Computed values

Formula; Space group; Theory; Remark; a-axis lattice thermal conductivity κ_lat at 300 K (r2SCAN+U, phonon BTE) [W/mK]; b-axis lattice thermal conductivity κl at T = 300 K from Boltzmann transport theory at the r²SCAN+U level [W/mK]; r²SCAN+U Boltzmann transport lattice thermal conductivity κ_lat along [001] at 300 K [W/mK]; Largest principal value of the r2SCAN+U BTE lattice thermal conductivity tensor at 300 K [W/mK]; Average lattice thermal conductivity of the isotopically pure crystal at 300 K (BTE, r2SCAN+U) [W/mK]
MnIn2F6; P-1, triclinic; r2SCAN+U; without scattering by spins; 1.52; 1.85; 1.98; 2.14; 1.78